{"compound": "VCdRbBr6", "space_group": "C2", "method": "DFT-HSE06", "maximum magnitude of the atomic-sphere moment μ(V) [μB]": 1.84}
{"compound": "K2AsP2", "space_group": "Fmmm", "method": "r2SCAN+rVV10", "E_form [eV/atom]": -0.5}
{"compound": "Sn8Ca", "space_group": "P6_3/mmc", "method": "DFT-r2SCAN", "theoretical density [g/cm³]": 5.30, "atomization energy per atom [eV/atom]": 3.23, "DOS at E_F [per eV per atom]": 0.145}
{"compound": "SrWO4 (strontium tungstate)", "space_group": "C2/c", "system": "Ni_W defect, 1 out of 4", "method": "AM05", "cell spin magnetic moment [μB]": 4, "highest spin magnetic moment among all atomic sites [μB]": 1.439}
{"compound": "In2Te2Se", "space_group": "Cc", "system": "Sn_In defect, Wyckoff position 4a (0.05, 0.26, 0.51)", "method": "DFT-HSE06", "ε(0/1+) − E_v [eV]": 1.28, "E_c − ε(0/1+) [eV]": 0.41, "ε(1−/0) − E_v [eV]": 1.35, "E_c − ε(1−/0) [eV]": 0.33}
{"compound": "C8H6Mn2O6S3", "space_group": "P2_1/m", "method": "r2SCAN+rVV10", "m_e* along b [mₑ]": 0.69}
{"compound": "NH4Y(SO4)2·H2O", "space_group": "P2_1/c", "method": "DFT-r2SCAN", "elastic constant C46 [GPa]": 5.5}
{"compound": "Zn6RhMn", "space_group": "Fm-3m", "method": "DFT-PBEsol", "DOS within ~0.2 eV of E_F [states/eV per atom]": 0.487, "spin polarization around the Fermi energy [%]": -4.83, "highest spin magnetic moment among all atomic sites [μB]": 2.532}
{"compound": "LiYbSe2", "space_group": "R-3m", "system": "on the lattice of LiYbS2", "method": "DFT-PBEsol", "remark": "4f levels left out", "directional harmonic mean hole mass ⟨1/m_h*⟩⁻¹ [mₑ]": 0.429, "modulus of rigidity (Hill average) [GPa]": 47.14, "Young's modulus (Voigt–Reuss–Hill average) [GPa]": 119.3, "C11 [GPa]": 155.8, "C12 [GPa]": 50.38}
{"compound": "NiV4S8", "space_group": "C2/m", "system": "(001) surface, ending in 2 S over V, from the bulk band edges", "method": "DFT-r2SCAN", "CBM depth below vacuum [eV]": 5.5}
{"compound": "CoSbAsO6", "space_group": "P-31c", "method": "r2SCAN+U", "site-averaged Co spin moment (incl. induced contributions) [μB]": 3}
{"compound": "Mo2V2S3Se5", "space_group": "P3m1", "system": "Bi substituting for V (next to 6 Se), 1 in 6", "method": "PBEsol+DMFT", "largest long-lived d-shell local moment in the paramagnetic state [μB]": 0.596, "maximum equal-time d-shell moment [μB]": 1.869}